orthorhombic ordered Sc0.8Al0.2N in Pmn21, orthorhombic by r²SCAN -> conventional cell volume 447.6 Å³, number of atoms in the cell 40
monoclinic ordered Ga0.5Al0.5N in Cm, monoclinic by PET-OMat-S+D3(BJ) (machine-learned potential) -> unit cell volume 175.2 Å³, number of atoms in the cell 16
tetragonal GePdPt in P4/nmm, tetragonal by r²SCAN -> volume of the conventional unit cell (6 atoms) 95.52 Å³
monoclinic CaO7Ti2Y2 in Cm, monoclinic by r²SCAN+U -> cell volume V 598.1 Å³, number of formula units Z 4
tetragonal AuCuGa2Te4 in I-42m, tetragonal by HISS -> unit cell volume 452.7 Å³, number of atoms in the cell 16, volume per atom 28.30 Å³
monoclinic C10H10CuN4O6 in P21/c, monoclinic by r²SCAN+rVV10 -> unit cell volume (Z = 2) 560.5 Å³
orthorhombic CMgSeSn in Aem2, orthorhombic by r²SCAN -> unit-cell volume 669.0 Å³, number of atoms in the cell 32
hexagonal ordered Sr0.5Ca0.5Pt5 in P6/mmm, hexagonal by GGA-PBE -> cell volume V 225.7 Å³, number of atoms in the cell 12, volume per atom 18.80 Å³
cubic CsMoNaO4 in F-43m, cubic by r²SCAN+rVV10 -> conventional cell volume 732.2 Å³, number of atoms in the cell 28, volume per atom 26.15 Å³
tetragonal CuOPdSb in P4/nmm, tetragonal by MACE-MPA-0 (machine-learned potential) -> unit cell volume 155.1 Å³, number of formula units Z 2
KDP-type AsH6NO4 by HSE -> volume of the unit cell 466.1 Å³, number of formula units Z 4, volume per atom 9.710 Å³
monoclinic ordered Si0.75Ge0.25O2 in C2, monoclinic by GGA-PBEsol -> unit cell volume (24 atoms) 354.7 Å³, volume per atom 14.78 Å³
cubic MnRh in Pm-3m, cubic by SCAN -> unit cell volume (Z = 1) 27.62 Å³
tetragonal CaCdF4 in P4/mmm, tetragonal by r²SCAN -> unit cell volume 79.38 Å³, number of formula units Z 1
matlockite-type BrFPb by GGA-PBE -> unit cell volume 143.9 Å³, number of formula units Z 2
rhombohedral Al2Ga3In2P7 in R3m, rhombohedral by GFN1-xTB (tight binding) -> cell volume V (hexagonal axes, 42 atoms) 967.5 Å³, volume per atom 23.04 Å³